First-principles data

At the DFT-PBEsol level, RhCo4 (space group I4/mmm, no. 139) (remark: another spin order may be lower) shows a total spin moment of 7.07 μB/formula unit.
According to DFT-r2SCAN, Mn2ZnGa2 (space group C2/m) has a total spin moment of 0.00 μB/formula unit.